Calculated properties

* VPaKO5 (C2/c): r²SCAN volume per atom 16.5 Å³ per atom
* Ga5ScN6 (P3m1), point defect C(N) (site 2 of 6), 1 out of 18: HSE calculated largest gap near E_F 1.452 eV, calculated HOMO-LUMO energy gap ΔE_HL 1.452 eV, net magnetic moment of the simulation cell (spin only) 1 Bohr magnetons, max. atomic spin moment m_s 0.368 Bohr magnetons
* Be2MgP2 (P-3m1): r²SCAN closest Be–P contact distance 2.21 Å, closest Mg–P contact distance 2.68 Å
* FePS3 (iron phosphorus trisulfide) (P-1): r²SCAN average spin moment per Fe atom including induced moments 3.93 Bohr magnetons
* LaRbO2 (R-3m): r2SCAN shifted to the HSE06 gap lowest photon energy with direct absorption coefficient α_dir ≥ 1 μm⁻¹ 4.92 eV, calculated offset of the absorption onset above the band gap 0.06 eV, lowest photon energy with direct absorption coefficient α_dir ≥ 10 μm⁻¹ 5.53 eV, absorption coefficient at 589 nm from direct transitions 0.00 per μm, ideal PCE at 0.5 μm absorber thickness (direct transitions only) 0.0 %
* MgZr3Ti2 (P4/mmm): r²SCAN shear modulus G 42.8 GPa, E 109 GPa, Poisson ratio (ν) 0.28, calculated density 5.12 g cm⁻³, B 82.0 GPa, universal anisotropy index A^U 0.54
* Bi13O20 (I23), (100) face, terminated by 2 O, with 4 Bi beneath, from the bulk band edges: r²SCAN conduction band minimum below the vacuum level 4.22 eV
* Cd(OH)2 (cadmium hydroxide) (P-3m1): r2SCAN+rVV10 electron band mass 0.34 m_0
* GaMo4Te4Se4 (F-43m): PBEsol+DMFT maximum PM-phase persistent d-shell moment 0.270 Bohr magnetons, instantaneous d-shell moment (maximum over sites) 1.748 Bohr magnetons, mass enhancement m*/m 1.170
* Si-Ti-O-N glass (cation ratio Si:Ti = 91:9, N/(N+O) = 0.05): a learned potential mass density (ρ) 2.297 g cm⁻³, number density 67.062 atoms/nm³, average cation coordination 4.020
* ZnInGaO4 (R3m), Rh on Zn's site: r2SCAN with HSE06 band edges (remark: further charges may be stable) charge-state transition level (2+/3+) referenced to the VBM 0.84 eV, charge-state transition level (2+/3+) under the CBM 2.17 eV, charge-state transition level (+/2+) referenced to the VBM 1.41 eV, charge-state transition level (+/2+) under the CBM 1.60 eV, charge-state transition level (0/+) under the CBM 0.03 eV
* interface between In and Si(001): r2SCAN with HSE06 band edges n-type barrier height 0.641 eV, p-type barrier height 0.478 eV [experimental value: In on Si: Schottky barrier for electrons 0.66 eV (n-type Si, electrochemically deposited polycrystalline metal, I-V)]
* TlPbI3 (thallium lead iodide) (Cmcm): r2SCAN+rVV10 and r2SCAN dimensionless Fröhlich coupling strength for electrons 2.49, polaron binding energy for electrons 32 meV, electron-polaron mass m_pol 0.68 m_0, effective LO phonon energy ħω_LO 13 meV
* KMn2O(HPO4)(PO4) (P21/m): r2SCAN+U K 3p electron count per atom (filled states) 6.0, occupied K 3p band centre relative to the VBM -11.76 eV, Mn 3d electron count per atom (filled states) 4.9, occupied Mn 3d band centre relative to the VBM -3.78 eV, H 1s electron count per atom (filled states) 0.3, occupied H 1s band centre relative to the VBM -8.85 eV
* hexagonal Laves phase Fe2Sc (P6_3/mmc): r²SCAN dip position in the reflection spectrum 400 nm, reflectivity at the dip 48 %
* ordered Mg0.8Zn0.2Rh (P4/mmm): r²SCAN plasma energy 6.67 eV, rms band velocity at the Fermi level 7.38 ×10⁵ m/s, electrical resistivity times electron MFP 8.31 ×10⁻¹⁶ Ω m², lowest free-carrier plasma energy 5.95 eV, largest principal plasma frequency 7.00 eV, ρλ along the most favorable axis 7.40 ×10⁻¹⁶ Ω m²
* C8H16Au2N8Pt (P-1): r2SCAN+rVV10 shifted to the HSE06 gap refractive index extrapolated to infinite wavelength 1.89, high-frequency dielectric constant ε_∞ 3.59, optical constant n at 589 nm 2.02, static electronic birefringence 0.315, birefringence at 589 nm 0.560, lowest photon energy with direct absorption coefficient α_dir ≥ 1 μm⁻¹ 2.76 eV
* SnLaZn (P4/nmm): r²SCAN formation energy -0.64 eV atom⁻¹
* Hf2AuAl (I4/mmm): HSE density of states within about 0.2 eV of the Fermi energy 0.609 states/eV per atom, avg. Fermi velocity v_F 5.077 10⁵ m/s
* NH4BeF3 (ammonium trifluoroberyllate) (P2_1/c): r2SCAN+rVV10 largest component of the Pockels tensor 0.00 pm/V, maximum n³r 0.00 pm/V, largest electro-optic n³r normalised to the permittivity along the field 0.00 pm/V
* GaCo4La (Cmmm): r²SCAN formation energy -0.14 eV atom⁻¹
* GaCoGe (P4/nmm): r²SCAN volume per atom 14.2 Å³ per atom
* IrScCaO6 (P-31c): HSE largest sphere-integrated Ir moment magnitude 0.80 Bohr magnetons, largest sphere-integrated O moment magnitude 0.12 Bohr magnetons
* AgAlMo5Ti (Pmm2): GGA-PBEsol intrinsic resistivity at 300 K 91.0 μΩ·cm
* SnWS4 (P-3m1), point defect Cl(S) (site 3 of 4), 1 out of 24: GGA-PBEsol (remark: doubtful: it includes the strain energy of another functional's geometry) substitution energy 1.13 eV
* Tm2PmK3O6 (C2/m): r²SCAN electron band mass 0.71 m_0
* HfZr2O (C2): r²SCAN volume per atom 17.6 Å³ per atom
* Pd4ZrHf2P4 (Pm): r²SCAN shear modulus G 68.1 GPa, E 178 GPa, Poisson ratio (ν) 0.30, calculated density 9.03 g cm⁻³, B 150 GPa, universal anisotropy index A^U 0.28
* Al6YEu2Ge6 (P-31m): GGA-PBEsol net spin moment 0.93 Bohr magnetons per atom
* Rb2Au2ThSe4 (C2/m): r2SCAN+rVV10 principal EFG component V_zz at the Rb site -1.97 ×10²¹ V/m², η of the EFG at Rb 0.07, absolute value of the nuclear quadrupole coupling constant of rubidium 6.36 MHz, highest nuclear quadrupole resonance frequency of rubidium 3.18 MHz, principal EFG component V_zz at the Th site 16.1 ×10²¹ V/m², η of the EFG at Th 0.57
* BiLa4NSe2 (Cmcm): r2SCAN+rVV10 electronic DOS at the Fermi energy 0.56 per eV per atom
* PtRu2Ta3 (Cmmm): r²SCAN volume per atom 15.9 Å³ per atom